Calculated properties

## B2 AuZn, +1% [111] uniaxial strain, lateral dimensions fixed
DFT (PBEsol) results
lowest optical phonon at the zone centre (negative if imaginary): 133.6 cm⁻¹

## Ta3Sb [Pm-3n]
r2SCAN meta-GGA results
lowest optical phonon at the zone centre (negative if imaginary): 89.59 cm⁻¹

## MgGeN2 (magnesium germanium nitride) [P3m1]
SevenNet-l3i5 (machine-learned potential) results
lowest optical phonon at the zone centre (negative if imaginary): 151.3 cm⁻¹

## AuCu3-type LaPd3, under biaxial strain of -3.6% in the (001) plane
DFT (PBEsol) results
lowest optical phonon at the zone centre (negative if imaginary): 93.82 cm⁻¹
resistivity from phonons at 300 K (in the basal plane): 7.242 μΩ cm
resistivity from phonons at 300 K (along c): 8.079 μΩ cm
electron-phonon coupling constant λ: 0.137
electrons' mean free path at 300 K: 25.67 nm